When Pb<sub>3</sub>Ge<sub>7</sub> (space group I-4m2) is calculated with PET-OMat-S (machine-learned potential), the unit-cell volume (Z = 2) is 578.8 Å³ and the volume per atom is 28.94 Å³.